Formula & Symmetry & Functional & Remark & Result \\
\hline
Pb2SeTe & R-3m, #166 & MACE-MPA-0 (machine-learned potential) & - & unit cell volume (hexagonal axes) 393.2 Å³; number of formula units Z 3 \\
Co3Zn4 & R-3m & SevenNet-l3i5 (machine-learned potential) & doubtful: the cells may differ in a second way, such as a distortion that only some of them made, so their differences needn't come from the stated change & unit cell volume (hexagonal axes) 266.7 Å³; number of atoms in the cell 21 \\
ZrCu2Sn2 & I4/mmm & r2SCAN+SOC & - & unit cell volume 188.9 Å³; number of atoms in the cell 10; volume per atom 18.89 Å³ \\
TiFeNi6 & P4/mmm & DFT (r2SCAN) & - & unit cell volume (8 atoms) 89.04 Å³ \\
zinc blende titanium carbide & - & MS-B86bl & - & unit cell volume (Z = 4) 106.5 Å³ \\
NbSCl & R3m, #160 & r2SCAN+rVV10 & - & unit cell volume (hexagonal axes) 174.6 Å³; number of formula units Z 3 \\
SnSiO4 & F222, #22 & rigid-ion Morse (force field) & - & unit cell volume (48 atoms) 874.0 Å³; volume per atom 18.21 Å³ \\
NiGaSe2 & Pmn2_1, #31 & DFT (PBEsol) & - & unit cell volume 165.2 Å³; number of atoms in the cell 8 \\